Calculated properties

DFT-r2SCAN run on trigonal In2B4As3N3 (P3m1, No. 156) finished: volume of the unit cell = 149.5 Å³, number of atoms in the cell = 12
DFT-r2SCAN run on rhombohedral SnCaSe2 (R-3m, No. 166) finished: unit cell volume (hexagonal axes) = 326.2 Å³, number of atoms in the cell = 12
DFT-PBEsol run on orthorhombic WP2 finished: cell volume V (Z = 4) = 173.9 Å³
r²SCAN+U run on Mn2VO5 (C2/c) finished: cell volume (32 atoms) = 393.9 Å³
optB88-vdW run on AgCuRu (P3m1) finished: conventional cell volume (Z = 1) = 43.51 Å³, volume per atom = 14.50 Å³
DFT-PBEsol run on tetragonal NiCo2W (P4/mmm, No. 123) finished: cell volume (Z = 1) = 45.08 Å³, volume per atom = 11.27 Å³
DFT-r2SCAN run on Y4PSe3 (I4/mmm) finished: cell volume (Z = 2) = 378.2 Å³
DFT-r2SCAN run on tetragonal SnIn6Ag (P4/mmm, No. 123) finished: conventional cell volume = 200.0 Å³, number of formula units Z = 1
PET-OMat-S (machine-learned potential) run on rhombohedral GaIn (R-3m, No. 166) finished: unit-cell volume (hexagonal axes) = 141.5 Å³, number of atoms in the cell = 6
DFT-HSE06 run on monoclinic HgMg2Se3 (Cc, No. 9) finished: cell volume V = 654.6 Å³, number of atoms in the cell = 24
DFT-r2SCAN run on tetragonal RuSc2Ge2 (P4/mbm, No. 127) finished: unit cell volume (10 atoms) = 172.4 Å³, volume per atom = 17.24 Å³
PET-MAD-S 1.6 (machine-learned potential) run on rhombohedral Ti2Ta2C3 (R3m, No. 160) finished: cell volume V (hexagonal axes, Z = 3) = 250.6 Å³
HSE06+D3 run on Zn2P2Se6 (P-31c) finished: unit cell volume = 431.4 Å³, number of formula units Z = 2
PET-MAD-S 1.6 (machine-learned potential) run on tetragonal Ga4Zn3Sr2Si (P-4m2, No. 115) finished: volume of the unit cell = 199.4 Å³, number of formula units Z = 1
DFT-PBEsol run on orthorhombic ZrHfCo4Si4 (Cmmm, No. 65) finished: cell volume V = 261.1 Å³, number of atoms in the cell = 20
optB86b-vdW run on rhombohedral GaGeS (R-3m, No. 166) finished: unit cell volume (hexagonal axes) = 406.3 Å³, number of formula units Z = 6
GAM run on A15 PtV3 finished: volume of the unit cell (Z = 2) = 111.5 Å³
DFT-PBEsol run on Sc3Ta3Al2N2 (Amm2) finished: cell volume V = 306.2 Å³, number of formula units Z = 2
PET-OMat-S (machine-learned potential) run on Fe6IrPdAl8 (I4/mmm) finished: unit cell volume = 397.8 Å³, number of formula units Z = 2
DFT-PBEsol run on Be2SnZn2S5 (Imm2) finished: unit cell volume (20 atoms) = 369.1 Å³, volume per atom = 18.45 Å³
DFT-PBEsol run on hexagonal Zr6GeBi2 (P-62c, No. 190) finished: volume of the conventional unit cell = 398.9 Å³, number of formula units Z = 2, volume per atom = 22.16 Å³
DFT-r2SCAN run on RhSc3S6 (R-3) finished: volume of the conventional unit cell (hexagonal axes, Z = 3) = 593.8 Å³, volume per atom = 19.79 Å³
DFT-PBEsol run on tetragonal GaInLi2S4 (I-42m, No. 121) finished: cell volume = 337.6 Å³, number of formula units Z = 2, volume per atom = 21.10 Å³
r²SCAN+rVV10 run on tetragonal CdMgSiS4 (I-4, No. 82) finished: unit cell volume (14 atoms) = 311.4 Å³
DFT-r2SCAN run on monoclinic TiZr2Cu3N6 (C2/m, No. 12) finished: conventional cell volume = 264.7 Å³, number of atoms in the cell = 24
PET-MAD-S 1.6 (machine-learned potential) run on MgPbF6 (Fm-3m) finished: volume of the unit cell (Z = 4) = 529.4 Å³
DFT-r2SCAN run on cubic BaSnO3 (Pm-3m) finished: unit cell volume = 70.49 Å³, number of atoms in the cell = 5
HSE06+D3 run on AgCuZnSnTe4 (I-4) finished: cell volume V = 463.2 Å³, number of atoms in the cell = 16
DFT-PBEsol run on tetragonal RuFe (P4/mmm, No. 123) (remark: doubtful) finished: unit-cell volume = 23.42 Å³, number of formula units Z = 1
PET-OMat-S (machine-learned potential) run on monoclinic PtNb (P2/m, No. 10) finished: unit-cell volume = 99.22 Å³, number of formula units Z = 3
DFT (LDA) run on hexagonal Al6PdGe2 (P-62m, No. 189) finished: unit cell volume (Z = 1) = 146.8 Å³, volume per atom = 16.31 Å³
PET-MAD-S 1.6 (machine-learned potential) run on monoclinic Sr2GeNAs (P21/m, No. 11) finished: unit cell volume = 233.9 Å³, number of atoms in the cell = 10, volume per atom = 23.39 Å³